Computed values

| formula | symmetry | functional | result |
|---|---|---|---|
| Cu<sub>2</sub>SO<sub>4</sub> | Fddd | r²SCAN+rVV10 and r²SCAN | Fröhlich polaron constant α of conduction electrons 2.68; conduction-band polaron binding energy 102 meV; m*<sub>pol</sub> (electron) 1.4 m₀; average ħω_LO 38 meV |
| Sn<sub>2</sub>Ge<sub>2</sub>O<sub>7</sub> | P-1 | HSE06 | computed min. direct gap 3.10 eV; computed E<sub>g</sub>^SOC 3.08 eV; computed minimum direct band gap with spin-orbit coupling 3.10 eV |
| Mg<sub>4</sub>HfAu<sub>5</sub> | P4/mmm | r2SCAN | mean Bader charge on magnesium atoms 1.62 e; mean Bader charge on hafnium atoms 1.65 e; mean Bader charge on gold atoms -1.62 e |
| O | Fmmm | r²SCAN+rVV10 | maximum integrated spin magnetization within an atomic sphere 0.54 Bohr magnetons |